DFT results

Q: What does r2SCAN+rVV10 with HSE06 band edges give for a Bi₂SiO₅(110)/Ga₂AsP(112) [zincblende (110)] stack?
A: The valence offset (film less substrate) is -2.57 eV.

Q: What does PBEsol give for Ba2IrZnO6 in Fm-3m (+2% biaxial strain in the (001) plane) (remark: not the ground state)?
A: The lowest optical phonon at the zone centre (negative if imaginary) is 73.31 cm⁻¹.

Task: estimate the r²SCAN result for Y3Cu4Ga2 in C2/m.
Answer: reflectance (450 nm) 34 %, reflectance (550 nm) 60 %, reflectance (633 nm) 66 % and reflectance (650 nm) 67 %

Q: What does r²SCAN give for ZnAlAsSe in R3m?
A: The net magnetic moment is 0.00 μB/atom.